Simulation summary

NbV2Sb (space group #40) was studied in GGA-PBEsol, where its computed electronic band gap equals 0.00 eV.